BaMg₆Bi₄ (space group I4/mmm)
functional: r²SCAN+rVV10
colour CIELAB (L*): 73
colour CIELAB (a*): 3
colour CIELAB (b*): 3
colour CIELAB (C*): 5

BaAu₃Ga₂ (space group Cmcm)
functional: r2SCAN
colour CIELAB (L*): 79
colour CIELAB (a*): 0.00
colour CIELAB (b*): 4
colour CIELAB (C*): 4

Pd₃Au₂Sn₂ (space group C2/m)
functional: r2SCAN
colour CIELAB (L*): 79
colour CIELAB (a*): 3
colour CIELAB (b*): 1
colour CIELAB (C*): 3

Ba₂Al₃Si (space group Pmm2)
functional: r2SCAN
colour CIELAB (L*): 69
colour CIELAB (a*): 3
colour CIELAB (b*): -6
colour CIELAB (C*): 7